First-principles data

[HSE06 fit to orders, Monte Carlo] CaYFeO4 in No. 129 (remark: classical, and 524 K with the quantum factor): Néel point from a fit to magnetic orders with the HSE06 hybrid functional = 375 K